Simulation summary

AgCd2InSe4 in No. 82; r2SCAN+rVV10; conventional cell volume (Z = 2): 447.8 Å³; volume per atom: 27.99 Å³
Mn5S4Se in Cm; SevenNet-0 (machine-learned potential) (remark: not the ground state); conventional cell volume (20 atoms): 465.6 Å³; volume per atom: 23.28 Å³
BaSn2 in No. 62; B3LYP; conventional cell volume: 956.0 Å³; number of atoms in the cell: 24
Al2CO in No. 187; DFT-PBE; conventional cell volume: 42.78 Å³; number of atoms in the cell: 4